First-principles data

GaSrNaF6 [P312] / HSE06 / unit cell volume (9 atoms): 132.7 Å³ / volume per atom: 14.74 Å³
1T-HfSe2 [P-3m1] / r2SCAN+D3(BJ) / unit cell volume (3 atoms): 75.25 Å³ / volume per atom: 25.08 Å³
Hf3TeSe2H3I3 [Cm] / SevenNet-l3i5+D3(BJ) (machine-learned potential) / unit cell volume (24 atoms): 483.8 Å³
NiAs-type MnTe / r2SCAN / unit cell volume: 97.96 Å³ / number of atoms in the cell: 4
Sn3HfO8 [P-4m2] / PBE / unit cell volume: 141.7 Å³ / number of atoms in the cell: 12
AgCuSb [I4/mmm] / PET-OMAD-S (machine-learned potential) / unit cell volume (Z = 4): 217.5 Å³
Ti2ScNaO6 [P4/mmm] / PBEsol / unit cell volume: 109.5 Å³ / number of atoms in the cell: 10
BiInO4 [Cmcm] / r2SCANh / unit cell volume (Z = 4): 362.3 Å³
Ga5InSb3As3 [Pmm2] / PET-MAD-S 1.6 (machine-learned potential) / unit cell volume (12 atoms): 319.7 Å³
ThGe2 [Cmmm] / PBEsol / unit cell volume: 272.5 Å³ / number of formula units Z: 4
Sr2CuInO3S [P4/nmm] / r2SCAN / unit cell volume: 259.7 Å³ / number of atoms in the cell: 16
Ba3OSe2 [P-3m1] / r2SCAN / unit cell volume: 184.3 Å³ / number of atoms in the cell: 6 / volume per atom: 30.71 Å³
Pb5MgSe2Te4 [P3m1] / HSE06 / unit cell volume (Z = 1): 466.7 Å³
LaHSe2 [P21/m] / r2SCAN / unit cell volume: 201.9 Å³ / number of atoms in the cell: 8
rock-salt LiH / PBEsol+D3(BJ) / unit cell volume (Z = 4): 58.22 Å³
Pt3Si2 [P-3m1] / r2SCAN / unit cell volume: 80.11 Å³ / number of formula units Z: 1